Au8CuSn2 (Immm) by r2SCAN meta-GGA => plasma frequency 5.92 eV, RMS Fermi velocity 9.15 ×10⁵ m/s, bulk resistivity × electron mean free path 13.7 ×10⁻¹⁶ Ω m², minimum plasma frequency 4.87 eV, ωp,max 6.74 eV, resistivity–mean free path product along the best axis 11.0 ×10⁻¹⁶ Ω m²
ordered Hg0.2Cd0.8Te (11-20) surface (R3m) by r2SCAN+rVV10 => γ_surf 0.3 J m⁻²
CdEu3O (Pm-3m) by r2SCAN+rVV10 => ε′(633 nm) 1.0, imaginary part of the dielectric function at 633 nm 10
CMo4Ta (I4/mmm) by r2SCAN meta-GGA => net magnetization 0.0 Bohr magnetons per atom
PtTe2 (P63mc), sheet, 3 layers by rVV10 => cleavage energy 0.6 J m⁻²
Se5Sm2U (Pnma) by r2SCAN+rVV10 => mean Bader effective charge QB of Sm 1.87 e, mean Bader effective charge QB of U 1.97 e, mean Bader effective charge QB of Se -1.14 e
zinc blende AsGa, In–As complex (In_{Ga}–As_{Ga}) by r2SCAN meta-GGA => Eb (> 0 is attractive) for As_{Ga}^{2+} + In_{Ga}^{0} → (As_{Ga}-In_{Ga})^{2+} 0.01 eV, Eb (> 0 is attractive) for As_{Ga}^{+} + In_{Ga}^{0} → (As_{Ga}-In_{Ga})^{+} 0.00 eV, Eb (> 0 is attractive) for As_{Ga}^{0} + In_{Ga}^{0} → (As_{Ga}-In_{Ga})^{0} -0.01 eV
Ba2Co5P4 (C2/m) by r2SCAN meta-GGA => largest sphere-integrated spin magnetisation 0.81 Bohr magnetons
BaSrAuGeSi2 (Fmmm) by r2SCAN meta-GGA => C11 156 GPa, C12 24.1 GPa, C13 36.3 GPa, C22 101 GPa, C23 23.8 GPa, C33 155 GPa
CaK2S4Sn (P2/m) by r2SCAN meta-GGA (remark: without LO-TO splitting) => highest optical phonon frequency at Γ 287 cm-1
BiErTe3 (R3m) by r2SCAN+rVV10 => elastic shear modulus 20 GPa, elastic modulus 49 GPa
Co5NiO12 (P-1) by r2SCAN+U+rVV10 => m*e (∥ layers) 2.9 m_0, electron DOS effective mass 5.7 m_0, effective density of states for electrons at room temperature 3.4e+20 cm⁻³, gap to the next-higher conduction band in the same spin channel 0.02 eV, hole effective mass 2.3 m_0, in-plane hole effective mass m*h,∥ 2.8 m_0
TiNb4Mo (P-3m1) by r2SCAN meta-GGA => average volume of titanium atoms by Bader partitioning 11.3 Å3, average volume of niobium atoms by Bader partitioning 18.0 Å3, average volume of molybdenum atoms by Bader partitioning 20.8 Å3
B2BaBe2F2MgO6 (P-3c1) by r2SCAN meta-GGA => O NQCC (absolute value) 3.81 MHz, frequency of the uppermost O NQR line 1.04 MHz, fluorine electric field gradient (Vzz) 4.72 ×10²¹ V/m², quadrupole asymmetry parameter for fluorine 0.00
Al2LuNi (Cmcm) by r2SCAN meta-GGA => dω/dP of the highest-frequency phonon 4.7 cm-1/GPa, Grueneisen coefficient of the highest-lying vibrational mode 1.32, smallest Gruneisen parameter of phonon modes at 50 cm-1 and above 0.91, volumetric elastic modulus 105 GPa
AlBr3 (C2/m) by HSE06 hybrid DFT => calculated minimum direct band gap 4.89 eV, calculated Eg^SOC 4.74 eV
InCrF6 (R-3), (01-12) surface, ending in F over 2 F by r2SCAN+U => magnetic moment within the atomic spheres of the uppermost Cr atoms 2.27 Bohr magnetons
MnNiSi2 (P21) by r2SCAN meta-GGA => elastic shear modulus 110 GPa, elastic modulus 276 GPa, Poisson's ratio 0.25, mass density 6.26 g/cc, modulus of hydrostatic compression 185 GPa, universal anisotropy factor AU 0.03
Al2Hf5N3 (R-3m), neutral interstitial C atom, 40-atom supercell by r2SCAN meta-GGA => maximum host-atom displacement 0.162 Å
Cs2LiNaTe2 (Ibam) by r2SCAN+rVV10 => electron effective mass m* 0.60 m_0
P-4m2 AlInP2(100) [zincblende (110)]/Pnma Sr3SiO(100) by r2SCAN+rVV10 => ideal work of separation (W_sep) 1.32 J m⁻², shortest distance across the interface 2.52 Å, interface dipole 3.05 eV
Nb7O21Sr6 (R-3) by G0W0 from r2SCAN => band narrowing at EF from r2SCAN to G0W0 8 %, occupied band width W_occ (G0W0 starting from r²SCAN) 0.85 eV, G0W0 quasiparticle weight at the Fermi level (r2SCAN starting point) 0.63
CoCuNi (P3m1), at a pressure of 12 GPa by rMS-RPBEl => V/N 10 Å³/atom
PuGa6 (P4/nbm) by r2SCAN meta-GGA => ε′(633 nm) 4.5, imaginary part of the dielectric function at 633 nm 30
CaO6Pt2 (P-31m) by HSE06 hybrid DFT => calculated spin-resolved band gap (one channel) 3.75 eV
P6S18Zn4 (C2/m), substitutional F on the S site, Wyckoff position 8j (0.08, 0.35, 0.34) by r2SCAN+rVV10 with HSE06 band edges => E_ZPL (hole capture, initial charge -1) 1.40 eV, dFC (hole capture, initial charge state -1) 0.66 eV, ⟨ħω⟩ (h⁺ capture, initial q = -1) 21 meV, lower limit on the Huang–Rhys factor for hole capture by a center of charge -1 30.9, classical activation energy for non-radiative capture of a hole by the defect with charge -1 0.21 eV, peak photon energy emitted if hole capture by the -1 charge state is radiative 0.74 eV
CaLa2O6Ti (R-3) by r2SCAN meta-GGA => V/N 14 Å³/atom
Ca0.5La0.5VO3 (Pnma), random substitutional alloy by HSE06 hybrid DFT => calculated energy band gap 1.6 eV
ordered Cd0.5Zn0.5Te (I-42d) by DD-RSH-CAM with spin-orbit coupling => calculated energy band gap 2.0 eV
IrNiO4 (I41md) by r2SCAN meta-GGA => Curie point Tc 170 K, mean-field transition temperature TMF 278 K, Weiss constant θ 278 K, magnon energy bandwidth 297 meV
Cu6PtZn2 (C2/m) by r2SCAN meta-GGA => C44 80.3 GPa, C55 47.0 GPa, C66 74.0 GPa, C15 28.6 GPa, C25 5.4 GPa, C35 -37.6 GPa
Rb3GeF7 (R-3m) by HSE06 hybrid DFT => calculated minimum direct band gap 6.56 eV, calculated Eg^SOC 6.55 eV